DFT results

## YPd$_2$P$_2$ (P4/mmm)
PBEsol+DMFT results
Sommerfeld coefficient γ: 5.095 mJ/(mol K²)

## LaCuO$_3$ (R$\bar{3}$c), uniaxial strain ε = -2.4% along [0001]
PBEsol+DMFT results
Sommerfeld coefficient γ: 3.670 mJ/(mol K²)

## Mo$_2$WGe$_2$ (P4/mbm)
PBEsol+DMFT results
Sommerfeld coefficient γ: 10.865 mJ/(mol K²)

## Ta$_6$FeAl$_2$ (P$\bar{6}$2m), in the Zr$_6$FeAl$_2$ lattice
PBEsol+DMFT results
Sommerfeld coefficient γ: 17.721 mJ/(mol K²)

## ScCo2 (P63/mmc)
PBEsol+DMFT results
Sommerfeld coefficient γ: 11.208 mJ/(mol K²)
measured: ScCo2 (Fd-3m): Sommerfeld coefficient = 18.39 mJ/(mol K²) (zero field, at 0 K, low-temperature heat capacity)

## Hf$_2$Co$_2$Pt (P4/mbm)
PBEsol+DMFT results
Sommerfeld coefficient γ: 21.375 mJ/(mol K²)

## Ta$_2$Nb$_7$ (C2/m), (010)-oriented surface, film 7.0 angstroms in thickness
PBEsol+DMFT results
Sommerfeld coefficient γ: 28.215 mJ/(mol K²)

## Cr$_2$Pd$_2$C (R$\bar{3}$m)
PBEsol+DMFT results
Sommerfeld coefficient γ: 16.965 mJ/(mol K²)

## L12 titanium trialuminide (TiAl3) (Pm$\bar{3}$m)
PBEsol+DMFT results
Sommerfeld coefficient γ: 5.932 mJ/(mol K²)

## Ta$_2$Fe$_3$Co (P6$_3$/mmc), (10$\bar{1}$0)-oriented surface, film 4.1 angstroms in thickness
PBEsol+DMFT results
Sommerfeld coefficient γ: 123.12 mJ/(mol K²)

## vanadium diantimonide (VSb2) (I4/mcm), under biaxial strain of -1% in the (110) plane
PBEsol+DMFT results
Sommerfeld coefficient γ: 10.017 mJ/(mol K²)

## V$_3$WNi$_3$Si$_5$ (R3m)
PBEsol+DMFT results
Sommerfeld coefficient γ: 40.66 mJ/(mol K²)

## Ca$_2$Co$_2$O$_5$ (P4/mmm)
PBEsol+DMFT results
remark: not the ground state
Sommerfeld coefficient γ: 142.11 mJ/(mol K²)

## Cr$_5$Ir (P4/mmm), under biaxial strain of -1.5% in the (001) plane
PBEsol+DMFT results
Sommerfeld coefficient γ: 18.378 mJ/(mol K²)

## Ga2MoTa2V (P-4m2, No. 115)
PBEsol+DMFT results
Sommerfeld coefficient γ: 5.736 mJ/(mol K²)

## HfFe$_4$Al$_8$ (I4/mmm), at a pressure of 5 GPa
PBEsol+DMFT results
Sommerfeld coefficient γ: 133.1 mJ/(mol K²)

## TiCu2Al (P4/mmm)
PBEsol+DMFT results
Sommerfeld coefficient γ: 11.444 mJ/(mol K²)

## Y2Co2In (P4/mbm)
PBEsol+DMFT results
Sommerfeld coefficient γ: 17.230 mJ/(mol K²)

## TiPtGa (P6$_3$/mmc), (11$\bar{2}$0)-oriented surface, film 4.4 angstroms in thickness
PBEsol+DMFT results
Sommerfeld coefficient γ: 6.996 mJ/(mol K²)

## Hf2VS2Se4 (Cm), -1% biaxial strain in the (001) plane
PBEsol+DMFT results
Sommerfeld coefficient γ: 31.707 mJ/(mol K²)

## YNi$_2$B$_2$ (Fddd), uniaxial strain ε = -2% along [001]
PBEsol+DMFT results
Sommerfeld coefficient γ: 5.865 mJ/(mol K²)

## TiIrRhIn (I$\bar{4}$m2), under biaxial strain of -1% in the (001) plane
PBEsol+DMFT results
Sommerfeld coefficient γ: 3.132 mJ/(mol K²)

## Ni$_3$Pt$_2$Ag (Cm), in the Ru$_3$Pt$_2$Ag lattice
PBEsol+DMFT results
Sommerfeld coefficient γ: 84.06 mJ/(mol K²)

## Ca2Ru2Zn (Immm)
PBEsol+DMFT results
Sommerfeld coefficient γ: 5.705 mJ/(mol K²)